r²SCAN run on orthorhombic Zn2Cu2Pd (Immm, #71) finished: calculated band gap = 0.00 eV
r²SCAN run on tetragonal Pd6HfLa (P4/mmm, #123) finished: bulk modulus B = 147 GPa
r2SCAN+rVV10 run on orthorhombic InK3I4 (Cmmm, #65) finished: ΔE(VB1–VB2) = 1.07 eV
r²SCAN run on monoclinic SnYF7 (P21/c, #14), 119Sn Mössbauer spectrum finished: δ(Sn) relative to CaSnO3 or SnO2 = -0.39 mm/s, Sn quadrupole splitting = 0.14 mm/s, principal EFG component V_zz at the Sn site = -1.63 ×10²¹ V/m², η_Q(Sn) = 0.32
r²SCAN run on triclinic RhK3O4 (P-1, #2) finished: atomic volume = 17.0 Å3/atom
MACE-MPA-0 (machine-learned potential) run on trigonal Al3GaSbAs3 (P3m1, #156), +1.2% (0001) biaxial strain finished: atomic volume = 25.4 Å3/atom
r2SCAN+rVV10 run on monoclinic C11H15Cl2NO2 (P21, #4) finished: m_e*[010] = 2.7 m0, m_e*[100] = 25 m0
v2-sregTM run on trigonal Al3AgCo2 (P3m1, #156) finished: D(E) averaged from about 0.2 eV below to about 0.2 eV above E_F = 0.605 states/eV per atom, spin polarisation of the electronic states near the Fermi level = -48.81 %, maximum atom-resolved spin moment = 1.898 Bohr magnetons